DFT results

r2SCAN run on Na4Al3Ge3O12Br sodalite finished: highest polar longitudinal frequency = 932 cm-1
LDA run on Mg2PbHgTe4 (magnesium lead mercury telluride) [P3m1, #156] finished: volume = 35.1 Å³ per atom
r2SCAN run on Y2MoMnSi2C [Cm, #8] finished: nearest neighbours (Mn–C) = 1.90 Å, nearest neighbours (Mo–C) = 1.97 Å, nearest neighbours (Mn–Si) = 2.45 Å, nearest neighbours (Mo–Si) = 2.49 Å, nearest neighbours (Y–C) = 2.59 Å
r2SCAN run on MoBe [Pm-3m], (211) surface finished: work function = 3.84 eV
r2SCAN run on intermetallic Au6ZnSn2 [Cmmm, #65] finished: plasma frequency = 5.49 eV, rms Fermi velocity = 7.93 ×10⁵ m/s, resistivity times mean free path = 14.2 ×10⁻¹⁶ Ω m², lowest plasma frequency = 5.36 eV, highest plasma frequency = 5.61 eV, resistivity times mean free path along best axis = 13.4 ×10⁻¹⁶ Ω m²
HSE06 run on TlBiTe2 (thallium bismuth telluride) [R3m, #160] finished: computed smallest direct gap = 0.930 eV
PBEsol run on Cs3KH4O4 [P1] finished: lowest optical phonon at the zone centre (negative if imaginary) = 46.32 cm⁻¹, mean electronic relative permittivity = 2.978, long-wavelength refractive index (mean over directions) = 1.726
r2SCAN run on intermetallic NdGa2Al2 [I4/mmm, #139] finished: nearest neighbours (Ga–Ga) = 2.49 Å, nearest neighbours (Ga–Al) = 2.60 Å, nearest neighbours (Nd–Ga) = 3.22 Å
HSE06 run on SI2O6 [C2/c, #15], interstitial copper atom (Cu_i) (remark: further charges may be stable) finished: transition level above valence band (+2/+1) = 1.74 eV, transition level below conduction band (+2/+1) = 1.34 eV
PBEsol run on Pb5Bi2OSe [P4/mmm, #123], using the Ba5Bi2OSe cell parameters finished: density of states within about 0.2 eV of the Fermi level = 0.230 states/eV per atom
r2SCAN run on intermetallic Sc2PtAg [P4/mmm, #123] finished: wavelength (dip in reflectance) = 450 nm, reflectance (dip in reflectance) = 23 %
SevenNet-0 (machine-learned potential) run on Hf2ZrSnO8 [I-42m] (remark: without LO-TO splitting) finished: highest zone-center phonon frequency = 685 cm⁻¹